Task: estimate the r2SCAN+D3(BJ) result for AsSI (arsenic sulfoiodide) (space group P21/m, monoclinic).
Answer: unit cell volume 176.7 Å³ and number of formula units Z 2

Q: What does r2SCAN+D4 give for SOBr2 (space group Pca21, orthorhombic)?
A: The unit cell volume is 437.3 Å³ and the number of atoms in the cell is 16.